Computed values

| Crystal | Symmetry | Functional | Remark | B/G ratio | Longitudinal sound velocity [km s⁻¹] | Transverse acoustic velocity [km s⁻¹] | vm [km s⁻¹] | Debye temperature TD [K] | Minimum phonon thermal conductivity [W/m·K] |
|---|---|---|---|---|---|---|---|---|---|
| Ca₂GdO₃ | P-3m1, trigonal | r²SCAN | metallic, and in good metals electrons carry most of the heat | 1.55 | 6.51 | 3.83 | 4.25 | 525 | 1.4 |